Crystal & Space group & Case & Theory & Remark & Result \\
\hline
SrCaF$_{4}$ & No. 166 & S$_\text{F}$, Wyckoff 6c, x = 0, y = 0, z = 0.13 & HSE06 & further charges may be stable & transition level above valence band (0/-1) 4.84 eV; transition level below conduction band (0/-1) 4.20 eV \\
ilmenite-type MgGeO$_{3}$ & - & Co$_\text{Mg}$, 1/8 substitution & EV93 & - & net spin moment of the cell 3.002 μB; largest spin moment on one atom 2.617 μB \\
vertical SiH/In2Se3-tet heterostructure of monolayers & - & - & r2SCAN+rVV10 with HSE06 band edges & this method failed a lab check: barrier for holes & hole barrier from the lower sheet into the upper 0.0354 eV \\
TlTaOBr2Cl2 & C2 & - & r2SCAN+rVV10 & - & volume 25.2 Å³/atom \\